DFT results

CsHgNO3Cl2 [P63/mmc] was studied in HSE06+BSE, where its binding energy E_bind of the lowest momentum-direct exciton equals 3.135 eV.
Within HSE06+BSE, Br2CaClCs [Cmcm, No. 63] is found to have a binding energy E_bind of the lowest momentum-direct exciton of 0.954 eV, an E_X (lowest bright state) of 5.135 eV and a RI at 589 nm (incl. excitons) of 1.881.